Calculated properties

With r²SCAN+rVV10, we obtain for a-(Ta<sub>2</sub>O<sub>5</sub>)<sub>0.639</sub>(HfO<sub>2</sub>)<sub>0.279</sub>(SiO<sub>2</sub>)<sub>0.082</sub> (remark: a learned potential made the glass) a ⟨Z*⟩ of Hf of 5.42 e, a ⟨Z*⟩ of O of -2.45 e, a ⟨Z*⟩ of Si of 4.01 e and a ⟨Z*⟩ of Ta of 6.07 e.
With r²SCAN+rVV10, we obtain for amorphous Sn79Al21 oxide (remark: a learned potential made the glass) a ⟨Z*⟩ of Al of 2.97 e, a ⟨Z*⟩ of O of -2.03 e and a ⟨Z*⟩ of Sn of 4.09 e.
With r²SCAN+rVV10, we obtain for a-Si<sub>0.89</sub>Zr<sub>0.11</sub>ON<sub>0.667</sub> (remark: a learned potential made the glass) a ⟨Z*⟩ of N of -2.26 e, a ⟨Z*⟩ of O of -1.92 e, a ⟨Z*⟩ of Si of 3.31 e and a ⟨Z*⟩ of Zr of 4.32 e.
Calculations on a-(SiO<sub>2</sub>)<sub>0.701</sub>(K<sub>2</sub>O)<sub>0.195</sub>(B<sub>2</sub>O<sub>3</sub>)<sub>0.052</sub>(Na<sub>2</sub>O)<sub>0.052</sub> with r²SCAN+rVV10 (remark: a learned potential made the glass) yield a ⟨Z*⟩ of B of 1.75 e, a ⟨Z*⟩ of K of 1.16 e, a ⟨Z*⟩ of Na of 1.05 e, a ⟨Z*⟩ of O of -1.56 e and a ⟨Z*⟩ of Si of 2.98 e.